Computed values

According to r2SCAN meta-GGA, CaMgAuIn (Amm2) has a volume of the unit cell (Z = 4) of 376.5 Å³.